Calculated properties

compound & space group & theory & remark & magnetic moment per formula unit [μB] \\
\hline
fergusonite samarium niobate & - & HSEsol & other calculations of this phase find no net moment & 5.00 \\
Sr4AsTe2Br & I4/mmm & r²SCAN+rVV10 & - & 0.00 \\
rhombohedral NbAlCr$_2$S$_6$ & R3, #146 & PBEsol & another spin order may be lower & 4.04 \\
monoclinic NaVWO$_{6}$ & Cm & r2SCAN & - & 0.00 \\